At the DFT-r2SCAN level, the Ca3VAs3 (001) surface (Pnma) (remark: on (001), with the saddle 0.12 eV below the gas) shows an activation barrier E_a for dissociative adsorption of NH3(g) calculated with the r2SCAN functional of 0.00 eV.